Calculated properties

[Boltzmann transport at a constant relaxation time (r²SCAN's bands fitted to HSE06's, with spin-orbit coupling)] CaMg5Sb4 [P-3m1], temperature: 900, bands: hse06, doping: 19: Seebeck coefficient at 900 K and a hole concentration of 10¹⁹ cm⁻³ in the constant relaxation time approximation = 317 μV K⁻¹, hole conductivity effective mass at 900 K and a carrier concentration of 10¹⁹ cm⁻³ = 0.46 m_e, Nv*K* for 10¹⁹ holes/cm³ at T = 900 K = 1.0, p-type PF_max (900 K, τ = 10 fs) = 14.4 μW/(cm K²), p-type PF_max (best axis, 900 K, τ = 10 fs) = 20.0 μW/(cm K²), p-type PF_best/PF_worst at 900 K and the optimal doping for the best axis = 17.9